tetragonal CsTlH$_2$F$_4$ (I422, tetragonal) / r2SCAN / EFG tensor eigenvalue V$_{zz}$ for Cs -3.57 ×10²¹ V/m² / η of the EFG at Cs 0.00 / magnitude of C$_Q$(Cs) 0.296 MHz / highest Cs NQR frequency 0.063 MHz / EFG tensor eigenvalue V$_{zz}$ for Tl -2.34 ×10²¹ V/m² / η of the EFG at Tl 0.00
orthorhombic InNH$_3$F$_3$ (Aem2, orthorhombic) / r2SCAN+rVV10 / EFG tensor eigenvalue V$_{zz}$ for In -13.2 ×10²¹ V/m² / η of the EFG at In 0.02 / magnitude of C$_Q$(In) 246 MHz / highest In NQR frequency 41.0 MHz / EFG tensor eigenvalue V$_{zz}$ for N -3.83 ×10²¹ V/m² / η of the EFG at N 0.14
monoclinic CrLi$_2$F$_6$ (P2$_1$/c, monoclinic) / r2SCAN+U / EFG tensor eigenvalue V$_{zz}$ for Li 0.06 ×10²¹ V/m² / η of the EFG at Li 0.74 / magnitude of C$_Q$(Li) 0.058 MHz / highest Li NQR frequency 0.031 MHz / EFG tensor eigenvalue V$_{zz}$ for Cr -11.4 ×10²¹ V/m² / η of the EFG at Cr 0.01
Ba2Au4AlSn3 (P-4m2) / r2SCAN / EFG tensor eigenvalue V$_{zz}$ for Ba 2.40 ×10²¹ V/m² / η of the EFG at Ba 0.72 / magnitude of C$_Q$(Ba) 13.7 MHz / highest Ba NQR frequency 7.40 MHz / EFG tensor eigenvalue V$_{zz}$ for Al -1.26 ×10²¹ V/m² / η of the EFG at Al 0.00
tetragonal KIn(C$_2$O$_4$)$_2$·4H$_2$O (I4$_1$/a, tetragonal) / r2SCAN+rVV10 / EFG tensor eigenvalue V$_{zz}$ for K -1.88 ×10²¹ V/m² / η of the EFG at K 0.00 / magnitude of C$_Q$(K) 2.74 MHz / highest K NQR frequency 1.37 MHz / EFG tensor eigenvalue V$_{zz}$ for In 4.63 ×10²¹ V/m² / η of the EFG at In 0.00
monoclinic KHBr (C2/m, monoclinic) / r2SCAN+rVV10 / EFG tensor eigenvalue V$_{zz}$ for K 0.80 ×10²¹ V/m² / η of the EFG at K 0.38 / magnitude of C$_Q$(K) 1.16 MHz / highest K NQR frequency 0.596 MHz / EFG tensor eigenvalue V$_{zz}$ for H 3.07 ×10²¹ V/m² / η of the EFG at H 0.03
orthorhombic GaAu$_4$Ag$_2$ (Cmmm, orthorhombic) / r2SCAN / EFG tensor eigenvalue V$_{zz}$ for Ag -5.59 ×10²¹ V/m² / η of the EFG at Ag 0.84 / EFG tensor eigenvalue V$_{zz}$ for Ga 5.69 ×10²¹ V/m² / η of the EFG at Ga 0.13 / magnitude of C$_Q$(Ga) 23.5 MHz / highest Ga NQR frequency 11.8 MHz
monoclinic PuRbP$_2$S$_7$ (P2$_1$/c, monoclinic) / r2SCAN / EFG tensor eigenvalue V$_{zz}$ for Rb 1.15 ×10²¹ V/m² / η of the EFG at Rb 0.77 / magnitude of C$_Q$(Rb) 3.72 MHz / highest Rb NQR frequency 2.03 MHz